DFT results

With r²SCAN, we obtain for BCoFe [Pnma] a principal EFG component Vzz at the B site of 0.48 ×10²¹ V/m², an EFG asymmetry (B) of 0.40, an unsigned quadrupole coupling constant (QCC) of B of 0.472 MHz and a highest ν_NQR(B) of 0.242 MHz.
With r²SCAN, we obtain for Pt₂SbTe₃ [P1̄] a volumetric mass density of 9.81 g/cm³, an E_hull (compound itself excluded from the hull) of 20 meV/atom, a cohesive energy (E_coh) of 3.89 eV per atom and a D(EF) of 0.25 per eV per atom.